Task: estimate the PET-OMat-S (machine-learned potential) result for the (100) surface of Hf2Zn (I4/mmm) (11.2 Å film).
Answer: surface energy 1.82 J m⁻²

Q: What does r²SCAN shifted to the HSE06 gap give for Rb3IrF7 (#8)?
A: The calculated E_onset − Eg is 0.04 eV, the direct absorption edge (α = 10 μm⁻¹) is 5.92 eV, the direct-transition absorption coefficient α(589 nm) is 0.00 per μm and the ideal PCE at 0.5 μm absorber thickness (direct transitions only) is 3.5 %.